Calculated properties

Ba2Sn2S3O3 (Fmmm) by r2SCAN => formation energy -1.68 eV per atom
orthorhombic Ti₂TaN₃ (Immm) by r2SCAN => volume 9.9 Å³ per atom
WTe2 on Mo0.75W0.25Te2 by r2SCAN+rVV10 with HSE06 band edges => electron barrier from the lower sheet into the upper 0.0662 eV
monoclinic BaSn₂O₂(OH)₂ (P2₁/m), CB electrons by r2SCAN with spin–orbit coupling => Seebeck coefficient at 600 K (doping 1e+18 per cm³) -629 μV/K, Seebeck coefficient at 600 K (doping 1e+19 per cm³) -431 μV/K, Seebeck coefficient at 600 K (doping 1e+20 per cm³) -240 μV/K, Seebeck coefficient at 600 K (doping 1e+21 per cm³) -91 μV/K
rhombohedral TiNb₃CN₃ (R3m) by MVS => density of states within about 0.2 eV of the Fermi level 0.339 states/eV per atom
monoclinic AgAlGe₂O₆ (C2/c), excess electron self-trapped as a small polaron by r2SCAN (remark: no self-trapped carrier was found) => trapping energy 0.00 eV
tetragonal Mg₂CdZnO₄ (I4̄2m), CB electrons by HSE06 with spin–orbit coupling => Seebeck coefficient at 900 K (doping 1e+18 per cm³) -484 μV/K, Seebeck coefficient at 900 K (doping 1e+19 per cm³) -289 μV/K, Seebeck coefficient at 900 K (doping 1e+20 per cm³) -119 μV/K
trigonal CoNiCuSn₂ (P3m1), in the unit cell of CoNiCuAl₂ by PBEsol => lowest optical phonon at the zone centre (negative if imaginary) 134.6 cm⁻¹
Cu3Nb2O8 (P-1) by r2SCAN => net magnetic moment 0.00 μB per atom
monoclinic Ba₂Pd(PO₄)₂ (C2/m), hole transport by HSE06 with spin–orbit coupling => Seebeck coefficient at 900 K (doping 1e+18 per cm³) 799 μV/K, Seebeck coefficient at 900 K (doping 1e+19 per cm³) 601 μV/K, Seebeck coefficient at 900 K (doping 1e+20 per cm³) 402 μV/K, Seebeck coefficient at 900 K (doping 1e+21 per cm³) 199 μV/K
tetragonal Zn₂SeS (P4̄m2), vanadium substituting for zinc, growth conditions giving the lowest defect formation energy by r2SCAN with HSE06 band edges => formation energy with Fermi level in mid gap 1.10 eV
trigonal KBa₃Mn₆Ga₂As₈ (P3̄m1) by r2SCAN => density 5.12 g/cm³, energy above competing phases 90 meV/atom, cohesive energy 3.53 eV/atom, states at Fermi level 0.26 per eV per atom
monoclinic MgNiFe₄O₈ (C2/m), temperature: 300 K by r2SCAN+U => frequency below which heat is carried in 100 nm grains (50%) 113 cm-1, frequency below which heat is carried in 100 nm grains (90%) 266 cm-1
Ba2SrY3Ag3Sn3 (Imm2), +1% biaxial strain in the (100) plane by r2SCAN => lattice constant a 5.447 Å, lattice constant b 16.73 Å, lattice constant c 7.857 Å, density 6.071 g/cm³, mean distance to the nearest neighbour 3.299 Å, shortest distance from Sr to its first shell of neighbours 3.226 Å
monoclinic TaSn₂S₂Se₄ (C2/m), two-dimensional (2D) nanosheet, 1 ML by rev-vdW-DF2 => formation energy -0.44 eV per atom
amorphous In₁₄As₅Te₉Se₇₂ (at.%) by r2SCAN+rVV10 (remark: a learned potential made the glass; this method failed its lab check; its conductivities tend to be low) => Allen-Feldman thermal conductivity (600 K) 0.157 W/(m K)